Calculated properties

formula  space group  theory  result
rhombohedral TlLaIn₂Cl₆  R3  r²SCAN+rVV10  m_e* in the ab plane 2.1 m_e; electron effective mass along c 1.7 m_e
triclinic C₁₃H₉ClN₄OS  P1̄  r²SCAN+rVV10  electron effective mass at 3° from the a axis 2.1 m_e; effective mass of electrons (3° from the normal to the a–c plane) 32 m_e
tetragonal palladium(II) selenide (PdSe)  P4₂/mbc  r²SCAN  m_e* in the ab plane 0.26 m_e; electron effective mass along c 0.38 m_e
orthorhombic MgP₂  Pna2₁  r²SCAN  electron effective mass along c 0.45 m_e; electron effective mass m_e* along the b direction 0.74 m_e; electron effective mass along [100] 0.85 m_e
trigonal LiLaZn₂H₈  P3̄  r²SCAN  m_e* in the ab plane 1.1 m_e; electron effective mass along c 4.2 m_e
orthorhombic KSr₂TaO₅  Immm  r²SCAN  electron effective mass along [100] 1.8 m_e; electron effective mass along c 1.9 m_e; electron effective mass m_e* along the b direction 3.4 m_e
NaBi3O2(AsO4)2  P1  r²SCAN  electron mass 24° off the [11̄1̄] direction 0.34 m_e; electron effective mass at 22° from the a axis 0.68 m_e; electron mass 18° off the [011̄] direction 1.6 m_e
C5H9NO4  Ibam  r²SCAN+rVV10  electron effective mass along [100] 4.4 m_e; electron effective mass m_e* along the b direction 13 m_e; electron effective mass along c 13 m_e